TiZn2F8 (space group No. 12) was studied in DFT (r2SCAN) (remark: without LO-TO splitting), where its top zone-centre optical mode equals 641 cm⁻¹.
α-Co (space group No. 194) was studied in PET-OMat-S (machine-learned potential) (remark: without LO-TO splitting), where its top zone-centre optical mode equals 264 cm⁻¹.